Computed values

At the DFT-HSE06 level, a substitutional nitrogen impurity at the selenium site (N_Se) in InAsSe3 in Cmc2_1, orthorhombic (site 4a at 0 0.42 0.32) shows an acceptor ionization energy (-/0) of 0.01 eV and a (-/0) CTL below the CBM of 1.21 eV.

According to DFT-HSE06, a bismuth monovacancy (V_Bi) in intermetallic SrMg2Bi2 in P-3m1, trigonal has a (0/+) CTL above the VBM of 0.99 eV and a donor ionization energy (0/+) of 0.14 eV.